Simulation summary

yttrium gallium oxide (Y4Ga2O9) in P21/c, at 300 kelvin by r2SCAN -> κ_L 2.8 W/(m·K), monoisotopic lattice thermal conductivity 2.8 W/(m·K), lattice thermal conductivity including grain-boundary scattering (100 nm grains) 2.0 W/(m·K), lattice heat diffusivity 1.2 mm²/s, heat capacity at constant volume (C_v) 2.34 MJ/(m³ K), anharmonic linewidth/frequency (heat-capacity-weighted, %) 3.2
samarium tin fluoride (SmSnF7) in P21/c, at 300 kelvin by r2SCAN -> κ_lat (a axis) 2.1 W/(m·K), κ_lat (b axis) 2.2 W/(m·K), κ_lat (c axis) 2.3 W/(m·K)
manganese gallium niobium oxide (MnGaNbO6) in P42nm, at 600 kelvin by r2SCAN+U -> κ_lat (a axis) 4.3 W/(m·K), κ_lat (b axis) 4.3 W/(m·K), κ_lat (c axis) 4.6 W/(m·K)
Zn8Se7S in F-43m, at 300 kelvin by r2SCAN -> κ_L 15 W/(m·K), monoisotopic lattice thermal conductivity 15 W/(m·K), lattice thermal conductivity including grain-boundary scattering (100 nm grains) 6.4 W/(m·K), lattice heat diffusivity 8.3 mm²/s, heat capacity at constant volume (C_v) 1.75 MJ/(m³ K), anharmonic linewidth/frequency (heat-capacity-weighted, %) 1.2
gallium rhodium sulfide (GaRhS3) in Pnma, at 600 kelvin by r2SCAN -> κ_lat (a axis) 4.5 W/(m·K), κ_lat (b axis) 20 W/(m·K), κ_lat (c axis) 5.0 W/(m·K)
PdGeSe3 in C2/m, at 600 kelvin by r2SCAN+rVV10 -> κ_L 3.3 W/(m·K), monoisotopic lattice thermal conductivity 3.3 W/(m·K), lattice thermal conductivity including grain-boundary scattering (100 nm grains) 2.6 W/(m·K), lattice heat diffusivity 2.0 mm²/s, heat capacity at constant volume (C_v) 1.67 MJ/(m³ K), anharmonic linewidth/frequency (heat-capacity-weighted, %) 2.2
Cd8Te7Se in F-43m, at 300 K by r2SCAN+rVV10 -> κ_L 3.7 W/(m·K), monoisotopic lattice thermal conductivity 3.8 W/(m·K), lattice thermal conductivity including grain-boundary scattering (100 nm grains) 1.9 W/(m·K), lattice heat diffusivity 3.1 mm²/s, heat capacity at constant volume (C_v) 1.19 MJ/(m³ K), anharmonic linewidth/frequency (heat-capacity-weighted, %) 2.9
scandium zirconium antimonide (ScZr3Sb2) in I4mm, at 600 kelvin by r2SCAN (remark: metallic, and in good metals electrons carry most of the heat; the lattice part leaves out scattering by electrons, so may be too high) -> κ_lat (a axis) 6.3 W/(m·K), κ_lat (b axis) 6.3 W/(m·K), κ_lat (c axis) 2.6 W/(m·K)